DFT results

With DFT-HSE06, we obtain for NbRuCoTi [F-43m] (remark: not the ground state) a net spin moment of 0.47 μB per atom.
With r²SCANh, we obtain for PbY$_2$Te$_4$ [P2/m] a net spin moment of 0.00 μB per atom.
Calculations on NaYbMo$_2$O$_8$ [I$\bar{4}$] with DFT-r2SCAN yield a net spin moment of 0.08 μB per atom.
With DFT-r2SCAN, we obtain for EuYBiAuO$_6$ [P$\bar{1}$] (remark: the magnetic order is undecided) a net spin moment of 0.60 μB per atom.
Calculations on Cu5Sc5O13 [P1] with DFT-r2SCAN yield a net spin moment of 0.00 μB per atom.
Calculations on K$_2$Ce$_2$TiS$_6$ [C2/m] with r²SCAN+rVV10 yield a net spin moment of 0.18 μB per atom.
With r²SCAN+U+rVV10, we obtain for Nb2VO7 [Pnna] (remark: the magnetic order is undecided) a net spin moment of 0.10 μB per atom.
With DFT-r2SCAN, we obtain for SrLaCuSbO$_6$ [Pc] a net spin moment of 0.00 μB per atom.
With DFT-HSE06, we obtain for Cs$_4$Ag$_2$Ca$_2$F$_{11}$ [P4mm] a net spin moment of 0.00 μB per atom.
Calculations on MnFe$_3$S$_4$ [P$\bar{4}$2m] with DFT-HSE06 yield a net spin moment of 0.12 μB per atom.
With DFT-HSE06, we obtain for ordered CrSe$_{1.5}$S$_{0.5}$ [Cm] (remark: doubtful: the cells may be in different spin or electronic states, so their differences needn't come from the stated change) a net spin moment of 0.00 μB per atom.
With WC, we obtain for CsCl-type CoSi ((001) plane strained biaxially by -3%) a net spin moment of 0.23 μB per atom.
Calculations on V6MnGa5 [Cmmm] with DFT-r2SCAN yield a net spin moment of 0.00 μB per atom.
With DFT-PBEsol, we obtain for FeNi$_5$ [P2/m] a net spin moment of 0.99 μB per atom.
Calculations on RuPdPt$_2$ [R$\bar{3}$m] with DFT-r2SCAN yield a net spin moment of 0.00 μB per atom.
With optB86b-vdW+U, we obtain for Na$_2$Mn$_3$Cl$_8$ [R$\bar{3}$m] (ferromagnetic alignment) a net spin moment of 1.15 μB per atom.
With DFT (LDA), we obtain for Hf$_4$Ru$_3$Co [Pmmm] ((001) plane strained biaxially by -0.5%) a net spin moment of 0.00 μB per atom.
Calculations on Cs$_2$NiF$_5$ [P4/mmm] (-2.4% [001] uniaxial strain) with r²SCAN+rVV10 yield a net spin moment of 0.00 μB per atom.
Calculations on Mn$_2$Ni$_9$Bi [P4/mmm] with DFT-r2SCAN yield a net spin moment of 1.01 μB per atom.
With PBE0, we obtain for RbSc2TaO6 [R-3] a net spin moment of 0.00 μB per atom.
With r²SCANh, we obtain for orthoferrite TmFeO$_3$ (remark: in its own antiferromagnetic order; 4f moments left out) a net spin moment of 0.00 μB per atom.
With PBEsol+SOC, we obtain for Mn$_2$Sn [I4/mmm] a net spin moment of 1.38 μB per atom. In the lab, Mn2Sn (P63/mmc) shows a saturation moment per atom of 0.9 μB.
Calculations on Sr3Sn2MoO9 [C2/m] with r²SCAN+U yield a net spin moment of 0.00 μB per atom.
With PBE+D3, we obtain for NiSO$_4$ [Cmcm] (remark: D3 may have made this false; in its own antiferromagnetic order) a net spin moment of 0.00 μB per atom.
With DFT-r2SCAN, we obtain for Si$_2$BAs [I$\bar{4}$2d] a net spin moment of 0.00 μB per atom.
With DFT-r2SCAN, we obtain for LaMg2GaSi [I4mm] a net spin moment of 0.06 μB per atom.
With DFT-r2SCAN, we obtain for Y$_2$TaPd$_9$ [P4/mmm] a net spin moment of 0.00 μB per atom.
With DFT-r2SCAN, we obtain for Zr2Nb2Mn3 [P6/mmm] a net spin moment of 0.36 μB per atom.
Calculations on YSc$_3$O$_6$ [Ia$\bar{3}$] with DFT-r2SCAN yield a net spin moment of 0.00 μB per atom.
With DFT-r2SCAN, we obtain for Y$_3$Pt$_2$Ga$_9$ [Immm] a net spin moment of 0.00 μB per atom.
With DFT-r2SCAN, we obtain for LaMg$_6$Ge$_2$ [P4/mmm] a net spin moment of 0.00 μB per atom.
With DFT-r2SCAN, we obtain for Ni$_8$RhSe$_8$ [Fm$\bar{3}$m] a net spin moment of 0.14 μB per atom.